beta-SiBr₄ | r²SCAN+rVV10 | Pugh's ductility index (B/G) 1.53 | longitudinal elastic wave velocity (v_l) 2.06 km/s | S-wave velocity V_S 1.22 km/s | v_m 1.35 km/s | T_Debye 126 K | minimum lattice thermal conductivity 0.24 W/mK
GaAs, Be migration by the interstitial mechanism, zinc-blende, charge +2 | CCSD(T) embedded in RPA+ (remark: The region's orbitals weren't clearly set apart from the rest in both structures, so the two regions may not be alike) | three-dimensional diffusion barrier 0.75 eV
ordered PbZr₀.₅Ti₀.₅O₃ (space group R3m, #160), point defect Sb_{Ti} | HSE06 | 0–0 transition energy for hole capture starting from charge state 0 3.21 eV | E_rel (h⁺ capture at q = 0) 0.77 eV | mean energy of the phonons coupled to hole capture by a centre of charge 0 79 meV | classical NMP hole-capture barrier (initial charge state 0) 1.93 eV | vertical emission energy for radiative hole capture by the 0 state 2.44 eV | PL band width W(300 K) for hole capture by the 0 state 0.61 eV
Sr₃(SeO₃)₂I₂ (space group C2, #5) | r²SCAN shifted to the HSE06 gap | direct-transition absorption onset at α = 1 × 10⁴ cm⁻¹ 5.31 eV | computed absorption edge offset above E_g 0.13 eV | direct-transition absorption onset at α = 10 × 10⁴ cm⁻¹ 5.41 eV | direct contribution to the absorption coefficient at 589 nm 0.00 per μm | limiting efficiency of a 0.5-micrometre-thick solar cell based on the direct absorption spectrum 0.0 %
Zr₄Rh₇Si₆ (space group Im-3m, #229) | r2SCAN | V_zz(Zr) 17.0 ×10²¹ V/m² | η_Q(Zr) 0.00 | Zr NQCC (absolute value) 72.3 MHz | maximum zirconium nuclear quadrupole resonance (NQR) frequency 21.7 MHz | V_zz(Si) 1.54 ×10²¹ V/m² | η_Q(Si) 0.00
ordered Cd₀.₈₇₅Zn₀.₁₂₅Te (space group F-43m, #216), cadmium 3d5/2 core state | HSE06 | binding energy E_B (E_VBM = 0) 402.13 eV
Pt₅Zn (space group P4/mmm, #123) | HSE06 | V/N 15 Å³/atom
MgZn₅O₆ (space group P-3m1, #164) | r²SCAN+D4 | lowest zone-center optical phonon frequency (negative if imaginary) 69.44 cm^-1 | mean electronic dielectric constant ε_∞ 4.374 | directionally averaged long-wavelength refractive index 2.091
Y3AlO6 (space group R3) | PBEsol | V/N 12 Å³/atom
orthorhombic ZnSiN2 (space group Pna21), +1% biaxial strain in the (001) plane | r2SCAN | E(ε) − E(0) 3.024 meV atom⁻¹ | average in-plane stress (σ_xx + σ_yy)/2 (tensile > 0) 4.634 GPa
ordered MgSe₀.₂S₀.₈ (space group I4/mmm, #139) | r²SCAN+rVV10 | B_0 78 GPa
Au₂Zn₃ (space group Cmcm, #63) | r2SCAN | real part ε_1 of the complex permittivity for 633 nm light -18 | ε″(633 nm) 17
YMgInS₄ (space group Imma, #74), point defect In_{Y} | DD-RSH-CAM | ε(3+/0) − E_v 0.39 eV | E_c − ε(3+/0) 1.83 eV
CoZnIn (space group Pmmm, #47) | r2SCAN | mean Bader atomic volume of cobalt 14.0 Å^3 | mean Bader atomic volume of zinc 16.2 Å^3 | mean Bader atomic volume of indium 20.8 Å^3
LaCrPoO₆ (space group P-31c, #163) | r2SCAN | maximum local spin magnetic moment μ_spin within a sphere 2.14 μ_B
Ta3Nb5 (space group Im-3m) | PET-OMat-S (machine-learned potential) | B_0 174 GPa
Sc4MgRh2Pd (space group R-3m) | r2SCAN | abs. cross section per particle volume (small sphere in water, 400–700 nm) 19 μm²/μm³ | abs. cross section per particle volume (small sphere in water, 700–1350 nm) 8.2 μm²/μm³
KTl2AsI6 (space group R3) | r²SCAN+rVV10 | mean Bader atomic volume of potassium 21.8 Å^3 | mean Bader atomic volume of thallium 36.4 Å^3 | mean Bader atomic volume of arsenic 18.3 Å^3 | mean Bader atomic volume of iodine 50.3 Å^3
KEu(NH₂)₄ (space group C2/c, #15) | r2SCAN | first-neighbor distance r(N–H) 1.02 Å | first-neighbor distance r(Eu–N) 2.42 Å | first-neighbor distance r(K–N) 2.85 Å
BaSr3O4 (space group Cmmm), holes | HSE06 + SOC | highest power factor normalised by the relaxation time at 300 K 27 ×10¹⁰ W/(m K² s) | highest power factor normalised by the relaxation time at 600 K 66 ×10¹⁰ W/(m K² s) | highest power factor normalised by the relaxation time at 900 K 87 ×10¹⁰ W/(m K² s)
BaVO₃Cl (space group Pnma, #62) | r2SCAN | C11 98.8 GPa | C12 24.8 GPa | C13 34.4 GPa | C22 172 GPa | C23 37.1 GPa | C33 76.3 GPa
Ba₂OBrI (space group C2/m, #12) | r2SCAN | E_form -2.6 eV per atom
Sr2SnBiN (space group P4/mmm) | r²SCAN+rVV10 | V_zz(Sr) -13.1 ×10²¹ V/m² | η_Q(Sr) 0.20 | Sr NQCC (absolute value) 96.6 MHz | maximum strontium nuclear quadrupole resonance (NQR) frequency 16.0 MHz | V_zz(Sn) -4.78 ×10²¹ V/m² | η_Q(Sn) 0.00
MgV3O7 (space group Pnma), (100) surface, ending in Mg over 2 O, O and 2 V, from the bulk band edges | r²SCAN+U | CBM depth below vacuum 2.3 eV